First-principles data

formula  space group  theory  result
zinc-blende InP  -  PBE  unit cell volume (Z = 4) 211.2 Å³
zinc beryllium nitride ZnBe2N2  I4/mmm  r2SCAN  unit-cell volume (Z = 2) 100.6 Å³
Mn4Pd8MgInBi2  C2/m  r2SCAN  unit-cell volume (32 atoms) 538.8 Å³
palmierite-type Ba3Nb2O8  R-3m  r2SCAN+rVV10  cell volume (hexagonal axes) 668.1 Å³; number of atoms in the cell 39
Sr2CaAu intermetallic  Amm2  r2SCAN  volume of the unit cell (Z = 2) 320.6 Å³
LiIn3 intermetallic  Pm-3m  r2SCAN  unit cell volume 91.53 Å³; number of formula units Z 1; volume per atom 22.88 Å³
Al2GeSb2SiO12  Cmm2  r2SCAN+rVV10  unit cell volume (36 atoms) 343.4 Å³; volume per atom 9.540 Å³
Li4PaSe4  C2/m  r2SCAN  cell volume (Z = 2) 464.2 Å³; volume per atom 25.79 Å³
La4NiIn3 intermetallic  Pmm2  r2SCAN+rVV10  cell volume V (8 atoms) 238.8 Å³
Al5P4As  R-3m  r2SCAN  unit cell volume (hexagonal axes) 494.9 Å³; number of atoms in the cell 30
Sc2GeN  P6_3/mmc  PBEsol  unit cell volume 119.9 Å³; number of atoms in the cell 8
NaMn2AsS  P2/m  r2SCAN  conventional cell volume (10 atoms) 208.3 Å³
BaHfAs2O8  P-3m1  optPBE-vdW  unit-cell volume 200.1 Å³; number of atoms in the cell 12
B2O3  Cc  r2SCAN  volume of the conventional unit cell 291.6 Å³; number of formula units Z 8; volume per atom 7.290 Å³
rock-salt NpTe  -  PET-OMat-S (machine-learned potential)  volume of the unit cell (8 atoms) 241.7 Å³
rubidium copper protactinium sulfide RbCuPa2S5  I4/mcm  r2SCAN  unit cell volume (36 atoms) 803.5 Å³
Sm4RhSn4  C2/m  r2SCAN  cell volume (36 atoms) 963.7 Å³
Sr3Al2O5Cl2  I4/mmm  r2SCAN+rVV10  unit cell volume (24 atoms) 347.3 Å³; volume per atom 14.47 Å³
cadmium gallium lead arsenide CdGa2PbAs4  I-42m  LDA  unit cell volume 403.3 Å³; number of atoms in the cell 16; volume per atom 25.21 Å³
Co2B  I4/mcm  TM  volume of the unit cell (Z = 4) 101.9 Å³; volume per atom 8.494 Å³
Ca2Hf5O12  P1  PBE  unit cell volume (19 atoms) 242.4 Å³; volume per atom 12.76 Å³
Pd6CuGa5  P2/m  r2SCAN  volume of the conventional unit cell 171.0 Å³; number of formula units Z 1
zirconium tin sulfide ZrSn2S6  P-31c  PET-OMat-S+D3(BJ) (machine-learned potential)  volume of the conventional unit cell (18 atoms) 404.8 Å³; volume per atom 22.49 Å³
CuSbS2  Pnma  PET-OMat-S (machine-learned potential)  unit cell volume 339.5 Å³; number of formula units Z 4; volume per atom 21.22 Å³
CsMn3S4  P2  r2SCAN  unit cell volume 233.6 Å³; number of formula units Z 1; volume per atom 29.20 Å³
actinium molybdenum oxide Ac6MoO12  R-3  r2SCAN  cell volume (hexagonal axes) 1003 Å³; number of formula units Z 3; volume per atom 17.59 Å³
Fe4Pt3Co  P-1  PET-OMat-S (machine-learned potential)  unit cell volume (8 atoms) 106.7 Å³; volume per atom 13.33 Å³
K2Ca2AsSb  P4mm  PBEsol  unit cell volume 210.5 Å³; number of formula units Z 1; volume per atom 35.09 Å³
Ir3Ru intermetallic  Fmmm  PBEsol  cell volume V (16 atoms) 222.0 Å³
calcium magnesium titanium oxide Ca3MgTi4O12  Pm  PBEsol  unit-cell volume 216.2 Å³; number of atoms in the cell 20
VGe2  I4/mmm  BEEF-vdW  unit cell volume 89.30 Å³; number of atoms in the cell 6
CoPt5Fe2 intermetallic  I4/mmm  r2SCAN  volume of the unit cell 227.7 Å³; number of formula units Z 2